At the r2SCAN level, CaAu (Pnma) shows an energy above the hull (EAH) of 0.0 meV/atom, a cohesive energy of 3.60 eV atom⁻¹, a density of states at the Fermi level of 0.48 per eV per atom, a γ_bare of 2.26 mJ/(mol K²), a mass density of 7.84 g/cm³ and a formation energy with SOC of -0.856 eV atom⁻¹.
According to r2SCAN+rVV10, LaY3Te4 (Cmmm) has an energy above the hull (EAH) of 33 meV/atom, a cohesive energy of 5.02 eV atom⁻¹, a density of states at the Fermi level of 0.59 per eV per atom, a γ_bare of 11.04 mJ/(mol K²), a mass density of 6.32 g/cm³ and a formation energy with SOC of -1.602 eV atom⁻¹.
At the r2SCAN level, Ba2InGe (Amm2) shows an energy above the hull (EAH) of 28 meV/atom, a cohesive energy of 3.23 eV atom⁻¹, a density of states at the Fermi level of 0.45 per eV per atom, a γ_bare of 4.24 mJ/(mol K²) and a mass density of 5.14 g/cm³.
At the r2SCAN level, Zr2MnRh (Fm-3m) shows an energy above the hull (EAH) of 132 meV/atom, a cohesive energy of 5.38 eV atom⁻¹, a density of states at the Fermi level of 1.07 per eV per atom, a γ_bare of 10.04 mJ/(mol K²) and a mass density of 7.87 g/cm³.
At the r2SCAN level, BaCaZn2 (Amm2) shows an energy above the hull (EAH) of 54 meV/atom, a cohesive energy of 1.95 eV atom⁻¹, a density of states at the Fermi level of 0.71 per eV per atom, a γ_bare of 6.68 mJ/(mol K²) and a mass density of 4.08 g/cm³.
According to r2SCAN, Hf12InAl3 (P4/mmm) has an energy above the hull (EAH) of 12 meV/atom, a cohesive energy of 5.82 eV atom⁻¹, a density of states at the Fermi level of 0.76 per eV per atom, a γ_bare of 28.8 mJ/(mol K²), a mass density of 11.85 g/cm³ and a formation energy with SOC of -0.226 eV atom⁻¹.
At the r2SCAN level, Dy2Fe2Si2C (C2/m) shows an energy above the hull (EAH) of 0.0 meV/atom, a density of states at the Fermi level of 0.34 per eV per atom, a γ_bare of 5.53 mJ/(mol K²), a mass density of 7.70 g/cm³ and a total magnetic moment μ_tot excluding 4f electrons of 0.00 μB per formula unit.
At the r2SCAN level, Cs2S2O8 (P21/c) shows a phonon entropy at 50 K of 67 J/(mol K), a phonon entropy at 100 K of 143 J/(mol K), a phonon entropy at 200 K of 245 J/(mol K), a phonon entropy at 298 K of 320 J/(mol K), a phonon entropy at 600 K of 485 J/(mol K) and a phonon entropy at 1000 K of 624 J/(mol K).
At the PET-MAD, harmonic, on a structure that the potential relaxed and DFT didn't level, RuAl2Si (P63/mmc) shows an edge ratio ν_high/ν_low of the lowest-lying vibrational band gap predicted by an ML potential (1 for a gapless spectrum) of 1, an EZP (ML potential) of 48.1 meV/atom and a harmonic lattice entropy at 298 K from ML force field phonons of 92.8 J/(mol K).
According to r2SCAN, harmonic, at constant volume, YZn5 (P6/mmm) has a molar heat capacity at constant volume at 298 K (harmonic, r²SCAN) of 143.4 J/(mol K).
According to PBEsol+DMFT, TiSi (Cmmm) has a Sommerfeld coefficient γ of 2.938 mJ/(mol K²).
In the lab, C (diamond, Fd-3m) shows a Grüneisen parameter of 1.1 (derived from expansion, compressibility and heat capacity) and a heat capacity of 1.46 cal/(mol K) (298.16 K). In the lab, C (phase not stated) shows a linear thermal expansion coefficient of 1 10⁻⁶/K and a standard entropy of 5.74 J/(mol K) (298.15 K, thermodynamically stable form). At the PBEsol level, hexagonal diamond (carbon) (C) shows an average linear CTE at room temperature of 1.033 ppm/K, a Grüneisen γ(300 K) of 0.753, a Cp at room temperature of 6.319 J/(mol K) and a 298.15 K entropy of 2.433 J/(mol K).
At the PBEsol+DMFT level, a (001)-oriented surface of Nb2Pt3 (Immm) (7.1 Å film) shows a Sommerfeld coefficient γ of 20.505 mJ/(mol K²).
According to PBEsol+DMFT, A15 V3Ir (Pm-3n) has a Sommerfeld coefficient γ of 7.704 mJ/(mol K²).
At the PET-MAD, harmonic, at constant volume, on a structure that the potential relaxed and DFT didn't level, WAl2As4 (P21) shows a harmonic phonon heat capacity at 298 K calculated with a machine-learned potential of 158.2 J/(mol K).
According to PBEsol+DMFT, Hf2ReCo3 (P63/mmc) has a Sommerfeld coefficient γ of 8.616 mJ/(mol K²).
According to r2SCAN, harmonic, at constant volume, Nb2Co3Si (P63/mmc) has a molar heat capacity at constant volume at 298 K (harmonic, r²SCAN) of 135.6 J/(mol K).
At the r2SCAN+U level, MnIn2F5 (Pbcn) shows an energy above the hull (EAH) of 130 meV/atom, a density of states at the Fermi level of 0.21 per eV per atom, a γ_bare of 3.92 mJ/(mol K²) and a mass density of 4.62 g/cm³.
At the r2SCAN level, Sm2Tc2O7 (Fd-3m) shows a heat capacity Cv at 50 K of 34 J/(mol K), a heat capacity Cv at 100 K of 89 J/(mol K), a heat capacity Cv at 200 K of 172 J/(mol K), a heat capacity Cv at 298 K of 214 J/(mol K), a heat capacity Cv at 600 K of 256 J/(mol K) and a heat capacity Cv at 1000 K of 267 J/(mol K).
At the r2SCAN level, TiPdPtZn (I-4m2) shows an energy above the hull (EAH) of 16 meV/atom, a cohesive energy of 4.77 eV atom⁻¹, a density of states at the Fermi level of 0.20 per eV per atom, a γ_bare of 1.88 mJ/(mol K²), a mass density of 11.8 g/cm³ and a formation energy with SOC of -0.776 eV atom⁻¹.
At the r2SCAN level, Ti4SnC2Te (P-6m2) shows an energy above the hull (EAH) of 82 meV/atom, a cohesive energy of 5.73 eV atom⁻¹, a density of states at the Fermi level of 0.47 per eV per atom, a γ_bare of 8.80 mJ/(mol K²), a mass density of 6.37 g/cm³ and a formation energy with SOC of -0.791 eV atom⁻¹.
According to r2SCAN, ZrRuSi (Pnma) has an energy above the hull (EAH) of 15 meV/atom, a cohesive energy of 6.54 eV atom⁻¹, a density of states at the Fermi level of 0.31 per eV per atom, a γ_bare of 2.19 mJ/(mol K²) and a mass density of 7.57 g/cm³.
According to r2SCAN, HfRuSn (Pnma) has an energy above the hull (EAH) of 137 meV/atom, a cohesive energy of 5.76 eV atom⁻¹, a density of states at the Fermi level of 0.19 per eV per atom, a γ_bare of 1.32 mJ/(mol K²), a mass density of 11.52 g/cm³ and a formation energy with SOC of -0.450 eV atom⁻¹.
According to PBEsol+DMFT, Y3IrNi2 (P4/mmm) has a Sommerfeld coefficient γ of 10.152 mJ/(mol K²).
At the r2SCAN level, YNi4As2 (R-3m) shows an energy above the hull (EAH) of 65 meV/atom, a cohesive energy of 4.66 eV atom⁻¹, a density of states at the Fermi level of 0.54 per eV per atom, a γ_bare of 8.89 mJ/(mol K²) and a mass density of 7.89 g/cm³.
At the PBEsol+DMFT level, V2Pt3 (Immm) shows a Sommerfeld coefficient γ of 13.605 mJ/(mol K²).
At the PBEsol+DMFT level, Ti3Ag3Au (Cmcm) shows a Sommerfeld coefficient γ of 20.881 mJ/(mol K²).
At the PBEsol+DMFT level, Y2CoMnCSi2 (Cm) (-3% uniaxial strain along [001]) shows a Sommerfeld coefficient γ of 6.461 mJ/(mol K²).
According to r2SCAN, Ca4PdAg (P4/mcc) has an energy above the hull (EAH) of 33 meV/atom, a cohesive energy of 2.91 eV atom⁻¹, a density of states at the Fermi level of 0.63 per eV per atom, a γ_bare of 8.88 mJ/(mol K²) and a mass density of 3.53 g/cm³.
At the r2SCAN level, CeZn2Ga2 (I4/mmm) shows an energy above the hull (EAH) of 43 meV/atom, a cohesive energy of 3.02 eV atom⁻¹, a density of states at the Fermi level of 0.42 per eV per atom, a γ_bare of 5.00 mJ/(mol K²) and a mass density of 7.17 g/cm³.
In the lab, FeSi (cubic, P213) shows a Sommerfeld coefficient of 5.1 mJ/(mol K²) (linear term below 0.1 K, from defect-induced carriers). At the PBEsol+DMFT level, iron monosilicide (FeSi) (P6/mmm) (on the lattice of FeGe) shows a Sommerfeld coefficient γ of 45.78 mJ/(mol K²).
At the r2SCAN level, Co3Ga (Pmmn) shows an energy above the hull (EAH) of 60 meV/atom, a cohesive energy of 4.29 eV atom⁻¹, a density of states at the Fermi level of 0.69 per eV per atom, a γ_bare of 6.48 mJ/(mol K²) and a mass density of 9.01 g/cm³.